compound & symmetry & system & theory & result \\
\hline
ZrSSe & - & 2D sheet & HSE06 hybrid DFT & calculated VBM–CBM gap 1.3 eV \\
GaInHgSe$_{2}$ & P3m1 & - & r²SCAN+rVV10 with independent particles and HSE06's gap & independent-particle electronic dielectric constant 7.77; difference in optical absorption threshold between polarizations 0.92 eV; maximum theoretical power conversion efficiency (PCE) of a solar absorber layer 500 nm thick 25.9 %; α at λ = 589 nm 1.98 per μm \\